First-principles data

[r2SCAN+rVV10] K3MgBr5 in I4/mcm: volume of the unit cell (Z = 4) = 1142 Å³
[PET-OMAD-S (machine-learned potential)] BaPbHf2O6 in P4/mmm: unit-cell volume (10 atoms) = 141.0 Å³
[DFT (r2SCAN)] BiPS4 in Cmcm: unit cell volume = 630.7 Å³, number of formula units Z = 4
[PET-OMat-S (machine-learned potential)] Zr2Co2BiSb in R3m: unit cell volume (hexagonal axes) = 351.2 Å³, number of atoms in the cell = 18
[PET-OMat-S+D3(BJ) (machine-learned potential)] Be2CdHgS4 in I-4: volume of the unit cell (16 atoms) = 299.6 Å³
[BEEF-vdW] Nb6WSi in Pm-3: unit-cell volume (Z = 1) = 138.5 Å³
[PET-OMAD-S (machine-learned potential)] W3Mo5N8 in Cm: unit cell volume = 316.9 Å³, number of formula units Z = 2
[r2SCAN+rVV10] LiNb2Po4OCl10 in P1: unit cell volume = 496.3 Å³, number of atoms in the cell = 18
[vdW-DF2] Hf2SnSSe5 in P3m1: cell volume V = 253.5 Å³, number of atoms in the cell = 9, volume per atom = 28.17 Å³
[DFT (r2SCAN)] W2Pt in Fm-3m: conventional cell volume (Z = 4) = 221.7 Å³
[DFT (PBE)] delta-tantalum nitride: cell volume V (8 atoms) = 86.22 Å³
[r2SCAN+rVV10] PdIn2SiSe6 in P1: unit-cell volume = 2016 Å³, number of atoms in the cell = 80
[DFT (PBEsol)] Mg4SiGe in P4/mmm: unit-cell volume = 127.5 Å³, number of atoms in the cell = 6
[DFT (PBEsol)] Sc2HfNiCu2Al3 in Ima2: cell volume V = 571.3 Å³, number of atoms in the cell = 36
[DFT (r2SCAN)] Cs3SrTlSn3 in P21/m: unit cell volume (16 atoms) = 748.3 Å³, volume per atom = 46.77 Å³
[hybrid DFT (HSE06)] Cr3Rh in Pm-3m: conventional cell volume (4 atoms) = 47.59 Å³
[DFT (r2SCAN)] Mg3Cd in I4/mmm: volume of the conventional unit cell (16 atoms) = 345.9 Å³
[hybrid DFT (HSE06)] Na2NiO2 in R-3m (remark: doubtful: it relaxed to a cell whose proportions differ from the given one's by over 8%): cell volume V (hexagonal axes) = 230.8 Å³, number of formula units Z = 3
[DFT (r2SCAN)] Y2ScIn2 in P4/mbm: conventional cell volume = 274.1 Å³, number of atoms in the cell = 10
[MS2] Cr3B4 in Immm: unit cell volume = 112.6 Å³, number of atoms in the cell = 14
[r2SCAN+rVV10+SOC] Mg2Zn3S4Te in R3m: cell volume V (hexagonal axes) = 670.0 Å³, number of formula units Z = 3, volume per atom = 22.33 Å³
[r2SCAN+rVV10] Ge2Te3 in P-31m: cell volume V = 296.2 Å³, number of formula units Z = 2, volume per atom = 29.62 Å³
[BEEF-vdW] Ba2SiS2Se2 in P21/m: volume of the unit cell = 419.0 Å³, number of atoms in the cell = 14
[vdW-DF3-opt2] aluminum vanadate in P2/c: volume of the unit cell = 110.9 Å³, number of formula units Z = 2, volume per atom = 9.241 Å³
[PET-OMat-S+D3(BJ) (machine-learned potential)] InGa3Se2S2 in P3m1: cell volume = 193.5 Å³, number of formula units Z = 1
[DFT (PBEsol)] NiMnSb2O8 in Cmmm: conventional cell volume (24 atoms) = 255.7 Å³, volume per atom = 10.66 Å³
[DFT (r2SCAN)] ZrSiC2 in P63mc: conventional cell volume = 107.1 Å³, number of formula units Z = 2
[DFT-LDA] PbHfH6 in C2/m: volume of the unit cell (Z = 2) = 131.5 Å³
[DFT (PBE)] Ba4BiAs in Cmcm: cell volume = 1014 Å³, number of formula units Z = 4, volume per atom = 42.24 Å³
[DFT (PBE)] SrCu2Sb2 in P4/nmm: cell volume (10 atoms) = 229.8 Å³
[DFT (r2SCAN)] PdZn3 in I4/mmm: conventional cell volume (Z = 4) = 221.8 Å³
[HISS] InB4P5 in R3m: volume of the conventional unit cell (hexagonal axes) = 413.9 Å³, number of formula units Z = 3